DFT results

CdGeN₂ (I4̄2d, no. 122); r²SCAN+rVV10; cell volume: 207.0 Å³; number of atoms in the cell: 16
YScInN₃ (Pmmm, no. 47); MACE-MPA-0 (machine-learned potential); cell volume (Z = 2): 157.2 Å³